Simulation summary

DFT-r2SCAN predicts that Ba2PPt8 in Amm2, no. 38 has an interband contribution to ε2 at 0.5 eV of 61, an interband contribution to ε2 at 0.75 eV of 46, an interband contribution to ε2 at 1 eV of 41, an interband contribution to ε2 at 1.25 eV of 33, an interband contribution to ε2 at 1.5 eV of 25 and an interband contribution to ε2 at 2 eV of 23.

r²SCAN+rVV10 predicts that C24H30Ho2O18P6 in P-1 has an occupation n_3p per P atom of 1.3, an occupied P 3p band center relative to the valence band maximum of -6.03 eV, an occupation n_2p per O atom of 5.0 and an occupied O 2p band center relative to the valence band maximum of -3.82 eV.

DFT-r2SCAN gives InPtRh2 in I4/mmm, no. 139 a magnitude of ms(Rh) with SOC of 0.20 μ_B, a magnitude of ms(Pt) with SOC of 0.16 μ_B and a total spin magnetization with SOC of 0.53 μB per formula unit.

DFT-r2SCAN gives GaAlTe2 in P-6m2 a refractive index for light polarized perpendicular to the c axis of 2.916 and an index of refraction for c-polarized light of 2.524.

r²SCAN+rVV10 gives C22H30N2O12 in P-1, no. 2 a hull distance of 146 meV atom⁻¹, a cohesive energy of 4.78 eV per atom and a ρ of 1.55 g/cm^3.

DFT-PBEsol gives the Mn2ZnZr3(101) surface in P4/mmm, no. 123 (6.0 Å thin film) a surface formation energy of 2.07 J/m².

r²SCAN+rVV10 predicts that Ba4S2SeTe in P2/m, no. 10 (temperature: 600 K) has a cubic-to-harmonic force ratio in percent at classical thermal displacements of 27, a percent 4-phonon contribution to τ⁻¹ of heat-carrying phonons of 14 and a percent of lattice heat conduction due to interband phonon tunneling of 10.

DFT-r2SCAN predicts that Nb2PdRu in P4/mmm, no. 123 has a shear modulus of elasticity of 72.5 GPa, a Young's modulus (Y) of 195 GPa, a ν of 0.35, a ρ of 10.2 g/cm^3, a bulk modulus of 210 GPa and an elastic anisotropy index Aᵁ of 0.72.